| Crystal | Method | Result |
|---|---|---|
| MoTe2 (001) [P2_1/m]/Cu2SiS3 (010) [Cc] | r²SCAN+rVV10 | shortest nearest-neighbor distance across the interface 3.42 Å; interfacial dipole energy 0.01 eV |
| I4/mmm MoSi2(001) on F-43m ScNiBi(100) | r²SCAN+rVV10 | shortest nearest-neighbor distance across the interface 2.15 Å; interfacial dipole energy 0.93 eV |
| AuZn (110) [Pm-3m]/CdCN2 (01-12) [R-3m] | r²SCAN+rVV10 | shortest nearest-neighbor distance across the interface 2.09 Å; interfacial dipole energy 0.606 eV |
| Cu2O (110) [Pn-3m]/SnF4 (001) [I4/mmm] | r²SCAN+rVV10 | shortest nearest-neighbor distance across the interface 1.88 Å; interfacial dipole energy -2.67 eV |
| TiN (100) [Fm-3m]/In4Se3 (010) [Pnnm] | r²SCAN+rVV10 | shortest nearest-neighbor distance across the interface 2.71 Å; interfacial dipole energy -1.34 eV |
| NdZn (111) [Pm-3m]/CdF2 (111) [Fm-3m], fit 2 | r²SCAN+rVV10 | shortest nearest-neighbor distance across the interface 2.03 Å; interfacial dipole energy -2.12 eV |
| YGe (001) [Cmcm]/SiO2 (100) [I-42d] | r²SCAN+rVV10 | shortest nearest-neighbor distance across the interface 2.16 Å |
| NbAu2 (11-20) [P6/mmm]/Bi2OS2 (001) [P4/nmm] | r²SCAN+rVV10 | shortest nearest-neighbor distance across the interface 2.42 Å |
| Fm-3m Ag(100) on Pa-3 ZnSe2(100) | r²SCAN+rVV10 | shortest nearest-neighbor distance across the interface 2.50 Å; interfacial dipole energy -1.09 eV |
| W5Si3 (110) [I4/mcm]/ZrSe2 (0001) [P-3m1] | r²SCAN+rVV10 | shortest nearest-neighbor distance across the interface 2.55 Å; interfacial dipole energy -0.54 eV |
| YRh2 (110) [Fd-3m]/GaP (110) [F-43m] | r²SCAN+rVV10 | shortest nearest-neighbor distance across the interface 2.27 Å; interfacial dipole energy -0.649 eV |
| W (110) [Im-3m]/4H SiC (10-10) | r²SCAN+rVV10 | shortest nearest-neighbor distance across the interface 2.07 Å; interfacial dipole energy 0.18 eV |
| Pnma LaGaO3(110) on P3121 GeO2(10-10) | r²SCAN+rVV10 | shortest nearest-neighbor distance across the interface 1.72 Å |
| Hf (0001) [P6_3/mmc]/Cu3VS4 (110) [P-43m] | r²SCAN+rVV10 | shortest nearest-neighbor distance across the interface 2.42 Å; interfacial dipole energy -0.631 eV |
| MnGa (101) [P4/mmm]/La4Ti3O12 (01-12) [R-3] | r²SCAN+rVV10 | shortest nearest-neighbor distance across the interface 1.94 Å |
| Cu2ZnSnS4 (100) [I-4]/Sr3Ti2O7 (001) [I4/mmm] | r²SCAN+rVV10 | shortest nearest-neighbor distance across the interface 2.96 Å |
| Hf3Ge2 (110) [P4/mbm]/GeS (001) [Pnma] | r²SCAN+rVV10 | shortest nearest-neighbor distance across the interface 2.53 Å; interfacial dipole energy -0.187 eV |
| TmAu (110) [Pm-3m]/As2Se3 (010) [P2_1/c] | r²SCAN+rVV10 | shortest nearest-neighbor distance across the interface 2.47 Å; interfacial dipole energy -1.23 eV |
| Pna21 ZnGeN2(010) on Fd-3m C(100) | r²SCAN+rVV10 | shortest nearest-neighbor distance across the interface 1.30 Å |
| MgPd (100) [Pm-3m]/ThS2 (001) [Pnma], fit 4 | r²SCAN+rVV10 | shortest nearest-neighbor distance across the interface 2.37 Å; interfacial dipole energy 0.509 eV |
| Ti6O (0001) [P-31c]/GaSb (111)A [F-43m] | r²SCAN+rVV10 | shortest nearest-neighbor distance across the interface 2.63 Å; interfacial dipole energy 0.992 eV |
| TaS2 (0001) [P6_3/mmc]/BaSe (100) [Fm-3m] | r²SCAN+rVV10 | shortest nearest-neighbor distance across the interface 3.26 Å; interfacial dipole energy 1.52 eV |
| P-6m2 WC(10-11) on P-3m1 MgO2H2(0001) | r²SCAN+rVV10 | shortest nearest-neighbor distance across the interface 1.97 Å; interfacial dipole energy 3.43 eV |
| Ta4AlC3 (0001) [P6_3/mmc]/Ag2ZnSnS4 (001) [I-42m] | r²SCAN+rVV10 | shortest nearest-neighbor distance across the interface 2.45 Å; interfacial dipole energy 0.63 eV |